Task: estimate the r2SCAN result for Cs2NaAsF6 (Fm-3m).
Answer: cell volume (Z = 4) 698.0 Å³

Q: What does PET-OMAD-S+D3(BJ) (machine-learned potential) give for rhombohedral Ga4MgAs4Se (R3m)?
A: The volume of the unit cell (hexagonal axes, Z = 3) is 679.6 Å³ and the volume per atom is 22.65 Å³.

Task: estimate the r2SCAN+rVV10 result for cubic ZnPbCs2Cl6 (Fm-3m).
Answer: volume of the conventional unit cell (Z = 4) 1174 Å³

Task: estimate the r2SCAN result for rhombohedral PtIrMo3B3 (R3m).
Answer: volume of the conventional unit cell (hexagonal axes, Z = 3) 301.2 Å³

Task: estimate the LDA result for tetragonal Pb3MgO4 (I4mm).
Answer: unit-cell volume (Z = 2) 288.5 Å³ and volume per atom 18.03 Å³

Q: What does PET-MAD-S 1.6 (machine-learned potential) give for SrBaF4 (P4/mmm)?
A: The unit-cell volume is 107.7 Å³ and the number of atoms in the cell is 6.

Q: What does MACE-MPA-0+D3(BJ) (machine-learned potential) give for triclinic SnSiS2Se2 (P1)?
A: The cell volume V is 131.8 Å³ and the number of formula units Z is 1.

Q: What does PBEsol give for V3Hf3GeSi2 (P-62m)?
A: The unit cell volume (Z = 1) is 148.1 Å³ and the volume per atom is 16.46 Å³.

Q: What does PBEsol give for cubic Zn2PdAu (Fm-3m)?
A: The conventional cell volume (16 atoms) is 231.8 Å³.

Task: estimate the MACE-MPA-0 (machine-learned potential) result for orthorhombic CuZn4Ca (Cmmm).
Answer: cell volume (Z = 2) 207.2 Å³

Task: estimate the r2SCAN result for tetragonal Al2Os3Ge3 (P-4n2).
Answer: volume of the conventional unit cell (Z = 4) 478.4 Å³

Q: What does r2SCAN give for Hf3Zr3Al6C10 (P3m1)?
A: The cell volume (22 atoms) is 264.1 Å³.

Q: What does vdW-DF-cx give for cubic BaRbP (F-43m)?
A: The cell volume (Z = 4) is 454.8 Å³.

Task: estimate the PBEsol result for monoclinic LiNa3Cs2AsP (Pm).
Answer: unit cell volume 243.1 Å³ and number of atoms in the cell 8

Task: estimate the r2SCAN+U result for cubic CrCeF6 (Fm-3m).
Answer: unit-cell volume 596.8 Å³ and number of formula units Z 4

Task: estimate the PBEsol result for trigonal Ta2ZrSi3 (P-3m1).
Answer: unit cell volume (Z = 1) 104.6 Å³

Q: What does PET-OMat-S (machine-learned potential) give for GaAl (R-3m)?
A: The unit cell volume (hexagonal axes) is 105.3 Å³ and the number of formula units Z is 3.

Q: What does GFN1-xTB (tight binding) give for rhombohedral SnCSi6 (R3m)?
A: The unit cell volume (hexagonal axes) is 474.4 Å³ and the number of formula units Z is 3.

Q: What does PBE give for tetragonal lead iron tantalate (P4/mmm)?
A: The unit cell volume (10 atoms) is 131.8 Å³.

Q: What does r2SCAN give for cubic In8As7N (F-43m)?
A: The cell volume V (Z = 4) is 1702 Å³.

Task: estimate the EAM (force field) result for Co3Pt4Cu (P4/mmm).
Answer: cell volume V 102.9 Å³ and number of formula units Z 1

Task: estimate the PBE result for hexagonal Fe3HfB2 (P6/mmm).
Answer: volume of the conventional unit cell (Z = 1) 63.06 Å³

Task: estimate the PBEsol result for tetragonal Ni6GeSi (P4/mmm).
Answer: unit cell volume (8 atoms) 85.32 Å³

Task: estimate the HSEsol result for tetragonal lutetium nickel borocarbide (I4/mmm).
Answer: cell volume (12 atoms) 121.8 Å³ and volume per atom 10.15 Å³